First-principles data

According to r2SCAN+rVV10, amorphous Si95B5 oxynitride with 59% N (remark: a learned potential made the glass) has a specific heat capacity in the harmonic approximation at 100 K of 0.182 J/(g K), a specific heat capacity in the harmonic approximation at 150 K of 0.334 J/(g K), a specific heat capacity in the harmonic approximation at 200 K of 0.474 J/(g K), a specific heat capacity in the harmonic approximation at 250 K of 0.597 J/(g K), a specific heat capacity in the harmonic approximation at 300 K of 0.702 J/(g K) and a specific heat capacity in the harmonic approximation at 400 K of 0.862 J/(g K).
At the LDA level, NaLiHgF6 in P312 shows a lowest optical phonon frequency at Γ (imaginary shown as negative) of 69.72 cm⁻¹.
According to GGA-PBEsol, Ta3Mo8 in C2/m has a volume per atom of 15.9 Å³/atom.
According to r²SCAN, CaLaPdAg in F-43m has a shear modulus of elasticity of 20.5 GPa, an E of 55.1 GPa, a Poisson's ratio of 0.35, a mass density of 6.61 g/cc, a bulk modulus of elasticity of 59.4 GPa and an elastic anisotropy (universal index) of 0.01.
According to r2SCAN+rVV10 with HSE06 band edges, MoSi2(001) (I4/mmm) deposited on Tb2O2Te(103) (I4/mmm) (remark: this method failed a lab check: a barrier's change between two metals on one substrate; 4f levels left out) has an n-type barrier height of 0.58 eV and a p-type barrier height of 1.18 eV.
According to r2SCAN+rVV10, Ba2AuI in R3m has a Ba–Au nearest-neighbor distance of 3.23 Å and a Ba–I nearest-neighbor distance of 3.69 Å.
According to r²SCAN, Ba2SrPbSe4 in P2/m has a formation energy from the elements of -1.95 eV atom⁻¹.
According to HSE06, Cu2AlBS4 in I-4 ((001) in-plane biaxial strain of +1.6%) has a lowest optical phonon frequency at Γ (imaginary shown as negative) of 81.27 cm⁻¹.
According to r²SCAN, VFeIrPt in Pmmm has a d(log moment)/d(log volume) of 1.18 and a bulk modulus of elasticity of 237 GPa.
At the r²SCAN level, ScGa2 in Cmmm shows a mass density of 5.78 g/cc, a formation energy ΔEcp relative to the most competing phases of 50 meV/atom, an E_coh of 3.81 eV atom⁻¹ and a Fermi-level density of states of 0.40 per eV per atom.
According to HSE06, a (001)-oriented ordered CdTe0.25Se0.75 surface in Pmm2 (terminated by half a layer of Cd, with TeSe beneath, from the bulk band edges) has a surface ionization potential (IP) of 5.61 eV.
At the r2SCAN+U+rVV10 level, CuMg2V2O8 in P2_1/c shows a bulk modulus B0 of 119 GPa.
According to GGA-PBEsol, NaBiTi2O6 in C2/c (remark: doubtful) has an average electron effective mass of 3.56 m_0.
At the r²SCAN level, a (001)-oriented ScB2C2 surface in Pbam (B2C2-terminated, with Sc beneath) shows an E_vac − EF of 5.58 eV.
At the r²SCAN level, Na4Rh3IrS8 in R-3m shows a number of 4d electrons per rhodium atom in filled states of 7.8, an occupied Rh 4d band centre relative to the VBM of -2.52 eV, a number of 5d electrons per iridium atom in filled states of 7.6, an occupied Ir 5d band centre relative to the VBM of -2.56 eV, a number of 3p electrons per sulfur atom in filled states of 4.7 and an occupied S 3p band centre relative to the VBM of -3.54 eV.
At the r2SCAN, for the best-conducting or the mean polarisation level, PtAuAl4 in P4/mmm shows a ħω_p of the lowest plasmon (most conductive polarisation or polarisation average) of 2.76 eV.
At the LDA level, K2OsO2Br3Cl in Fmm2 (remark: doubtful) shows an average electron effective mass of 0.76 m_0.
At the r2SCAN+rVV10 level, VRh3(110) (Pm-3m)/MoSi2(101) (I4/mmm), fit 3 shows a work of separation W_sep of 4.79 J/m^2, a minimum distance across the interface d_min of 2.28 Å and a Φ(film) − Φ(substrate) of -0.750 eV.
According to r²SCAN, ZnIn2Te4 in I-4 has a Kurtz–Perry effective second-harmonic generation coefficient dKP of 79.3 pm/V, a maximum SHG coefficient d for parallel pump and harmonic polarizations of 108 pm/V and a Miller's delta of 0.171 pm/V.
At the PET-MAD-S 1.6+D3(BJ) (machine-learned potential) level, Cd5MgSe3Te3 in P3m1 shows a formation energy from the elements of -0.72 eV atom⁻¹.
According to r2SCAN+rVV10, Ta(100) (Im-3m)/TaN(100) (Fm-3m) has a work of separation W_sep of 3.06 J/m^2, a minimum distance across the interface d_min of 2.20 Å and a Φ(film) − Φ(substrate) of 0.786 eV.
According to r²SCAN, Sc2AuSn in P21/m (remark: metallic, and in good metals electrons carry most of the heat) has a bulk/shear modulus ratio of 2.22, a compressional wave velocity of 4.27 km s⁻¹, a vt of 2.27 km s⁻¹, a Debye velocity of 2.53 km s⁻¹, a Debye temperature TD of 269 K and a theoretical minimum κL of 0.62 W/m·K.
At the r²SCAN level, a (001)-oriented Au3SnSb2 surface in I4/mmm (Au-terminated, with Sb beneath) shows an E_vac − EF of 4.53 eV.
According to PBEsol+SOC, Sc3CoIn2 in P4/mmm (+2.4% biaxial strain in the (110) plane, other dimensions held) has a DOS near EF (about ±0.2 eV) of 0.566 states/eV per atom, a largest single-site spin moment (m_max) of 0.853 μB and a largest orbital moment magnitude on any atom of 0.042 μB.
At the r²SCAN level, Zr3Ag in Imm2 shows an imaginary part of the dielectric constant due to interband transitions at 3 eV of 15 and an imaginary part of the dielectric constant due to interband transitions at 5 eV of 5.9.
At the HSE06 level, magnesium on the aluminum site in Ca3Al2P4 in C2/c shows a (0/1-) CTL above the VBM of 0.02 eV and a (0/1-) CTL below the CBM of 1.91 eV.
According to r²SCAN, Ca2PdAg in P4/mmm has a CIELAB lightness L* of 88, an a* of -1, a b* value of 14 and a chroma in the CIE L*a*b* colour space of 14.
At the r²SCAN level, SrAsF in Cmcm shows a mass density of 4.831 g/cc, an average nearest-neighbor distance of 2.466 Å, a cell length a of 4.208 Å, a lattice constant b of 13.89 Å, a lattice constant c of 4.270 Å and an average Sr-site bond length (4 nearest neighbors) of 2.507 Å.
At the r²SCAN level, La4PdPt in P4/mcc shows an E_coh of 4.91 eV atom⁻¹ and a mass density of 8.05 g/cc.
At the r2SCAN+rVV10 level, Cs2Tl2CaCl6 in C2/m shows an energy offset between the first and second valence bands of 0.22 eV.
According to r2SCAN with HSE06 band edges, arsenic on the silicon site in Fe2TiSi in Fm-3m (under the most favorable growth conditions for the defect) has a charge-state +1 formation energy (EF at the VB maximum) of 0.47 eV and a charge-state 0 formation energy (EF at the VB maximum) of 2.40 eV.
At the r²SCAN level, Sn3(PO4)F3 in R3 shows a shear modulus of elasticity of 14.3 GPa, an E of 34.0 GPa, a Poisson's ratio of 0.19, a mass density of 4.41 g/cc, a bulk modulus of elasticity of 17.2 GPa and an elastic anisotropy (universal index) of 1.2.